Computed values

r2SCAN gives marcasite-type FeP2 (Pnnm) a unit-cell volume (Z = 2) of 75.48 Å³.

MACE-MPA-0 (machine-learned potential) gives CaRuCoAs2 (I-4m2) a unit cell volume of 176.8 Å³, a number of formula units Z of 2 and a volume per atom of 17.68 Å³.

GAM gives In2Al2PBi3 (R3m) a volume of the unit cell (hexagonal axes) of 841.3 Å³ and a number of atoms in the cell of 24.

PBE predicts that Ti2TaNb3 (P4mm) has a unit-cell volume (6 atoms) of 107.2 Å³.

r2SCAN gives Cs2GdGaO4 (I-4) a unit cell volume (16 atoms) of 336.6 Å³.

PBE+D3(BJ) gives In4Se3S (P3m1) a unit cell volume (8 atoms) of 227.5 Å³.

PET-MAD-S 1.6 (machine-learned potential) predicts that BaGe3Si (I4mm) (remark: doubtful: it relaxed to a cell whose proportions differ from the given one's by over 8%) has a cell volume (10 atoms) of 228.5 Å³ and a volume per atom of 22.85 Å³.

PBEsol gives Ni4Mn3Al (Im-3m) a unit-cell volume of 188.3 Å³, a number of atoms in the cell of 16 and a volume per atom of 11.77 Å³.

r2SCAN predicts that Ba2Hg(BO3)2 (C2/c) has a cell volume V of 833.4 Å³ and a number of atoms in the cell of 44.

LDA gives Co4CuIn (F-43m) (remark: doubtful) a conventional cell volume of 282.0 Å³ and a number of atoms in the cell of 24.

PET-MAD-S 1.6 (machine-learned potential) gives L-Mg2NF a unit cell volume of 174.5 Å³, a number of atoms in the cell of 16 and a volume per atom of 10.91 Å³.

r2SCAN predicts that ThIr3B (Pm-3m) has a cell volume V of 79.10 Å³, a number of formula units Z of 1 and a volume per atom of 15.82 Å³.